* Ag3Mn(IO3)6 (P-1): r²SCAN O 2p electron count per atom (filled states) 4.9, centroid of the occupied O 2p PDOS (E_VBM = 0) -3.41 eV
* perovskite AlTi3C, +2.4% biaxial strain in (001), no Poisson relaxation: PET-MAD-S 1.6 (machine-learned potential) wavenumber of the lowest-lying optical phonon at the Brillouin zone centre (negative if imaginary) 221.5 cm-1
* TeSe2 (C2, no. 5): r2SCAN+rVV10 hole effective mass at 7° from the normal to the ab plane 0.21 m₀, hole effective mass along the b axis 0.39 m₀, hole effective mass at 7 degrees from the crystallographic a direction 0.47 m₀
* TlGa3B4O12 (R-3c, no. 167): r2SCAN+rVV10 shear modulus μ 88 GPa, E-modulus 230 GPa
* C7H5N (C2/c, no. 15): r2SCAN+rVV10 shifted to the HSE06 gap static refractive index n(0) 1.85, electronic contribution to the dielectric constant 3.42, index of refraction n for 589 nm light 1.91, Δn (long-wavelength limit) 0.650, birefringence at 589 nm 0.743, Abbe number 17
* V4O5 (I4/m), (130) surface: r²SCAN surface energy σ 1.45 J/m^2
* Ti-Fe-Ni compound Ti2FeNi (P4/mmm, no. 123): r²SCAN magnetic polarization J 0.077 T, Fermi-level spin polarization -9 %
* LaPO (Cmcm, no. 63): r²SCAN imaginary part of the dielectric constant due to interband transitions at 3 eV 4.0, imaginary part of the dielectric constant due to interband transitions at 5 eV 5.2
* barium zirconium niobium oxide (BaZrNb2O8) (P-3m1, no. 164): SevenNet-l3i5 (machine-learned potential) E_f -2.83 eV/atom
* InBiTeS2 (P2_1/m, no. 11), S-on-Te antisite defect, growth conditions giving the lowest defect formation energy: r2SCAN+rVV10 with HSE06 band edges (remark: further charges may be stable) defect formation energy E^f for a mid-gap Fermi level 0.18 eV
* lithium palladium hydride (Li2Pd2H3) (Cmmm, no. 65): PBEsol with the coupling to phonons Sommerfeld coefficient 3.29 mJ/(mol K²)
* rubidium potassium indium iodide (Rb2K3InI6) (C2/m, no. 12): r2SCAN+rVV10 splitting of the top two valence bands 0.95 eV
* V-Ni-Rh compound VNi5Rh2 (Pbam, no. 55): r2SCAN with spin–orbit coupling m_orb(V) for M ∥ c -0.004 μB, V orbital magnetic moment (spin quantization axis along a) -0.005 μB
* IrSbP (P2_1/c, no. 14), (001) plane strained biaxially by -3%: SevenNet-0 (machine-learned potential) E_strained − E_unstrained 15.81 meV per atom, mean in-plane stress (negative in compression) -4.412 GPa
* YAG (Y3Al5O12) (Ia-3d), La on Y's site, in the growth that favours it most: r2SCAN with HSE06 band edges (remark: further charges may be stable) energy of formation for net charge 0 with the electron chemical potential at the VBM 0.65 eV
* barium bismuth iridium oxide (Ba2BiIrO6) (P-1, no. 2): HSE06 maximum absolute local magnetic moment on Ir (atomic-sphere integration) 0.95 μB, maximum absolute local magnetic moment on O (atomic-sphere integration) 0.11 μB
* aluminum chromium fluoride (AlCrF5) (Immm, no. 71): r2SCAN+U and HSE06 (remark: has imaginary modes) electronic contribution to the dielectric constant 2.07, lattice contribution to the static dielectric constant 3.54, index of refraction (n) 1.44, birefringence Δn 0.012, below-bandgap Fresnel reflectance 0.032, optical polarizability 5.25 Å³ per formula unit
* SrClBr (R-3m), +1% biaxial strain in the (11-20) plane, other dimensions held: r²SCAN wavenumber of the lowest-lying optical phonon at the Brillouin zone centre (negative if imaginary) 59.05 cm-1, average ε_∞ 2.901, zero-frequency electronic refractive index (directional average) 1.703
* Fr-Rb-Au compound Fr3RbAu4 (Pmmm, no. 47): r²SCAN V/N 39.4 Å³ per atom
* Ca-Pd-Ag compound Ca7Pd2Ag2 (Imm2, no. 44): r²SCAN reflectivity at 450 nm 52 %, reflectivity at 550 nm 65 %, reflectivity at 633 nm 71 %, reflectivity at 650 nm 73 %
* Sc-Pd-Au-In compound ScPdAuIn (F-43m, no. 216): r²SCAN (remark: metallic, and in good metals electrons carry most of the heat) bulk modulus divided by modulus of rigidity 3.84, longitudinal sound velocity 3.99 km/s, shear sound velocity 1.76 km/s, mean sound velocity v_m 1.98 km/s, Debye temp. 224 K, minimum lattice thermal conductivity 0.60 W/m-K
* SiSn (P63mc): MACE-MPA-0 (machine-learned potential) E_f 0.14 eV/atom
* Mg2TeS (I-42d, no. 122): r²SCAN temperature coefficient of the valence band edge at room temperature (fixed lattice) 0.70 meV/K, shift of the valence band top due to zero-point vibrations in a fixed cell 140 meV, valence band edge shift at room temperature (fixed lattice) 285 meV
* lanthanum rhodium germanide (LaRhGe2) (Cmcm, no. 63), (0 1 0)-oriented surface, top layer Ge, then La: r²SCAN displacement of surface germanium atoms away from the middle of the slab -0.15 Å